{"compound": "InZnTi3", "space_group": "C2/m", "method": "DFT (r2SCAN)", "elastic stiffness constant C44 [GPa]": 48.4, "elastic stiffness constant C55 [GPa]": 28.4, "elastic stiffness constant C66 [GPa]": 65.6, "elastic stiffness constant C15 [GPa]": -14.9, "elastic stiffness constant C25 [GPa]": 40.8, "elastic stiffness constant C35 [GPa]": -19.0}
{"compound": "Al4PtRhSr2", "space_group": "Amm2", "method": "DFT (r2SCAN)", "electric field gradient Vzz at Rh [×10²¹ V/m²]": 8.51, "EFG asymmetry (Rh)": 0.22}
{"compound": "trigonal SiO2(10-10) deposited on Sr3P2O8(0001)", "method": "r²SCAN+rVV10", "shortest interatomic distance across the interface [Å]": 1.72}
{"compound": "NbTiO4", "space_group": "C2/m", "method": "r²SCAN+U", "volume per atom [Å³/atom]": 13}
{"compound": "LuV0.125Ni0.875O3", "space_group": "Pnma", "system": "random-alloy phase", "method": "r²SCAN+U", "heat of mixing [meV atom⁻¹]": -45.5, "mixing enthalpy interaction parameter [eV per shared site]": -2.081, "total spin moment per atom [μ_B/atom]": 0.22, "crystal density [g/cm³]": 8.92, "relative volume of mixing ΔV_mix/V_Vegard [%]": 0.8}
{"compound": "Ta2Nb2Mo3Pt", "space_group": "Pmmm", "method": "r²SCAN+D3(BJ)-ATM", "mean density of states in a window of roughly ±0.4 eV centred on EF [states/eV per atom]": 0.618, "mixing energy relative to Nb4Mo3Pt and Ta4Mo3Pt in the Pmmm structure [meV atom⁻¹]": 1.513}
{"compound": "CoFeB2", "space_group": "Pmn2_1", "method": "DFT (r2SCAN)", "magnetic moment [μ_B/atom]": 0.3}
{"compound": "C6H12CuN2O4", "space_group": "P21/c", "method": "r²SCAN+rVV10", "electric field gradient Vzz at N [×10²¹ V/m²]": -6.71, "EFG asymmetry (N)": 0.40, "magnitude of the N quadrupole coupling constant [MHz]": 3.32, "position of the highest-frequency peak in the nitrogen NQR spectrum [MHz]": 2.82, "electric field gradient Vzz at Cu [×10²¹ V/m²]": -9.69, "EFG asymmetry (Cu)": 0.33}
{"compound": "Zn4TeSe3", "space_group": "R3m", "system": "vacancy on the Se sublattice (V(Se)), at (0, 0, 0.56), Wyckoff 3a", "method": "hybrid DFT (HSE06)", "remark": "further charges may be stable", "(2+/0) charge transition level above the VBM [eV]": 0.61, "(2+/0) charge transition level below the CBM [eV]": 0.91, "(0/2-) charge transition level above the VBM [eV]": 1.46, "(0/2-) charge transition level below the CBM [eV]": 0.06}
{"compound": "Sn2CuPdBa", "space_group": "I-4m2", "method": "DFT (r2SCAN)", "average QTAIM atomic volume of Ba [Å3]": 27.0, "average QTAIM atomic volume of Pd [Å3]": 23.6, "average QTAIM atomic volume of Cu [Å3]": 18.4, "average QTAIM atomic volume of Sn [Å3]": 27.2}
{"compound": "RbPrO2", "space_group": "R-3m", "method": "hybrid DFT (HSE06)", "remark": "4f levels left out", "computed bandgap energy [eV]": 4.8}
{"compound": "AlFe3Si2(100)", "space_group": "P4/mmm", "system": "top layer a half-occupied layer of AlSi2, then 3 Fe", "method": "DFT (r2SCAN)", "mean in-plane tensile surface stress [N/m]": 2.5}